First-principles data

Crystal; Symmetry; Method; Result
bismuth oxyselenide (Bi2O2Se); No. 139; LDA; "unit cell volume (10 atoms) 177.5 Å³; volume per atom 17.75 Å³"
wurtzite cadmium selenide; No. 186; PBEsol+D3(BJ); "unit cell volume 108.2 Å³; number of formula units Z 2"
monoclinic Cu2SiS3; No. 9; r²SCAN+rVV10; "volume of the conventional unit cell 413.3 Å³; number of atoms in the cell 24; volume per atom 17.22 Å³"
IrTa; No. 62; PET-OMat-S (machine-learned potential); volume of the conventional unit cell (8 atoms) 131.4 Å³
InZnTiHf; No. 99; PET-OMAD-S (machine-learned potential); "volume of the unit cell (4 atoms) 71.56 Å³; volume per atom 17.89 Å³"
VAu3Te4; No. 215; PET-MAD-S 1.6 (machine-learned potential); "volume of the unit cell 242.4 Å³; number of formula units Z 1"
beryllium (Be); No. 194; PET-OMAD-S (machine-learned potential); "unit cell volume (2 atoms) 15.64 Å³; volume per atom 7.821 Å³"
bcc gallium; No. 229; PBE+D3; "volume of the unit cell 37.53 Å³; number of atoms in the cell 2"